Computed values

Within rigid-ion Morse (force field), SrCaBa2Zr4O12 (I4/mmm, no. 139) is found to have a unit cell volume (40 atoms) of 579.5 Å³ and a volume per atom of 14.49 Å³.

Cu7Cd (Fm-3m, no. 225) was studied in r2SCAN meta-GGA, where its unit cell volume equals 402.5 Å³ and its number of formula units Z equals 4.

Within r2SCAN meta-GGA, WTaAs3 (C2/m, no. 12) is found to have a unit cell volume (Z = 4) of 366.9 Å³.

Cu5O5N (P-1, no. 2) was studied in r2SCAN+U+rVV10, where its unit cell volume (Z = 4) equals 473.0 Å³ and its volume per atom equals 10.75 Å³.